Simulation summary

compound; space group; theory; remark; result
PbGeSi4N8; Pm, No. 6; PET-MAD-S 1.6 (machine-learned potential); -; conventional cell volume (14 atoms) 165.2 Å³
Pb2TiNbO6; P4/mmm, No. 123; MACE-MPA-0 (machine-learned potential); -; volume of the conventional unit cell (10 atoms) 132.9 Å³
Ca2La2Ir; P4/mmm, No. 123; PET-OMAD-S (machine-learned potential); -; "unit cell volume 179.8 Å³; number of formula units Z 1"
MgHgZn2S4; R3m, No. 160; PET-OMat-S (machine-learned potential); -; "unit-cell volume (hexagonal axes) 540.4 Å³; number of formula units Z 3"
Pb4SnSe4Te; Cm, No. 8; DFT (r2SCAN); -; volume of the unit cell (20 atoms) 600.5 Å³
ordered GaTe0.5Se0.5; Ima2, No. 46; DFT (r2SCAN); -; "volume of the conventional unit cell 425.1 Å³; number of atoms in the cell 16"
PtS2; P63mc, No. 186; r2SCAN+D3(BJ); -; volume of the unit cell (6 atoms) 114.9 Å³
AgHg; Pmma; DFT (PBEsol); -; "conventional cell volume 74.76 Å³; number of formula units Z 2"
RbBaPS4; Pnma; hybrid DFT (HSE06); -; "unit cell volume 818.2 Å³; number of formula units Z 4; volume per atom 29.22 Å³"
spinel MgGa2O4; Fd-3m; DFT (PBE); -; cell volume (Z = 8) 613.2 Å³
SrBe2TeO6; R-3, No. 148; DFT (r2SCAN); -; volume of the unit cell (hexagonal axes, 30 atoms) 358.2 Å³
Ti2Te; Pnma; DFT (PBEsol); -; volume of the conventional unit cell (Z = 12) 664.2 Å³
CO2; P6322; PET-OMat-S (machine-learned potential); -; "cell volume V 107.3 Å³; number of formula units Z 4; volume per atom 8.944 Å³"
CaScAl6; P4/mmm, No. 123; N12; -; cell volume V (8 atoms) 146.4 Å³
Ti2MoC2N; Imm2, No. 44; MACE-MPA-0 (machine-learned potential); -; "volume of the unit cell 120.1 Å³; number of atoms in the cell 12"
NbVO5; P4/nmm; PET-MAD-S 1.6 (machine-learned potential); -; unit cell volume (14 atoms) 189.4 Å³
Pd5Ga; P-62m, No. 189; DFT (r2SCAN); -; "unit cell volume 88.47 Å³; number of formula units Z 1"
LiBiMoO6; Imma, No. 74; DFT (PBEsol); -; cell volume (36 atoms) 568.7 Å³
Cr5Al; P4/mmm; DFT (PBEsol); doubtful; "unit cell volume 71.41 Å³; number of atoms in the cell 6"
L12 PdAu3; -; DFT (PBEsol); -; "conventional cell volume (Z = 1) 65.32 Å³; volume per atom 16.33 Å³"
WPt3; P63/mmc, No. 194; DFT (r2SCAN); -; "cell volume V 122.2 Å³; number of atoms in the cell 8; volume per atom 15.28 Å³"
Ce2Mn3FeGe4; C222, No. 21; DFT (PBEsol); -; "unit cell volume (20 atoms) 327.8 Å³; volume per atom 16.39 Å³"
VNi2Al3; P4/mmm; MACE-MPA-0 (machine-learned potential); -; "cell volume 76.31 Å³; number of atoms in the cell 6"
CsInMo2O8; P-3m1; DFT (PBEsol); -; "conventional cell volume 240.4 Å³; number of atoms in the cell 12"